First-principles data

hexagonal Ti5Si3N [P63/mcm]; r²SCAN; volume of the conventional unit cell 244.4 Å³; number of formula units Z 2
α-Ti [P63/mmc]; SCAN+rVV10; volume of the unit cell (2 atoms) 34.17 Å³; volume per atom 17.09 Å³
orthorhombic Ag2Cu2Nb3 [Fmmm]; r²SCAN; cell volume V 450.8 Å³; number of atoms in the cell 28
YSc2N3 [P2/m]; PBE; unit cell volume (Z = 2) 151.8 Å³